First-principles data

compound, space group, case, measured, functional, remark, result
orthorhombic barium yttrium silver selenide (BaYAgSe3), "Cmcm, #63", temp. 300 K, -, r²SCAN+rVV10, -, a-axis lattice thermal conductivity of a single 100 nm grain 2.0 W/m-K; κL along b in a single 100 nm grain 0.85 W/m-K; intragrain lattice thermal conductivity along c for a grain size of 100 nm 1.3 W/m-K
VO, R-3, -, "VO (Fm-3m): cohesive energy = 1195 kJ/mol (heats of formation); VO (rock-salt, Fm-3m): density = 5.758 g/cm³ (287 K)", DFT-r2SCAN, -, volumetric mass density 5.40 g/cc; E_hull (compound itself excluded from the hull) 23 meV per atom; cohesive energy (E_coh) 6.00 eV/atom
monoclinic Sc6C2O2N, "C2/m, #12", -, -, DFT-r2SCAN, -, interstitial electron count per f.u. 0.61
hexagonal cobalt monogermanide, "P63/mmc, #194", starting from the wurtzite structure, -, DFT-HSE06, -, "near-Fermi-level density of states (DOS, window half-width ≈ 0.2 eV) 0.559 states/eV per atom; mean Fermi velocity ⟨vF⟩ 5.011 10⁵ m/s"
rhombohedral TiPt6Bi intermetallic, "R-3m, #166", non-spin-polarized, -, DFT-r2SCAN, -, formation energy -0.45 eV/atom
tetragonal HfAg3 intermetallic, "P4/nmm, #129", -, -, DFT-r2SCAN, -, cell parameter a 3.043 Å; cell length c 16.02 Å; volumetric mass density 11.24 g/cc; mean nearest-neighbour distance 2.917 Å
"Cu(100)/YAlO3(001) junction, coincidence cell 4", -, -, -, r²SCAN+rVV10, this method failed a lab check: work of separation, work of separation W_sep 1.29 J/m^2
rhombohedral ThHf2Fe9 intermetallic, "R-3m, #166", "double counting: fixed, kelvin: 600", -, r²SCAN+DMFT at 600 K with a fixed double counting, -, "magnetic-ion character at the poorer band edge in DMFT, set to 0 if gapless or if a wide band determines the gap 0.00 %"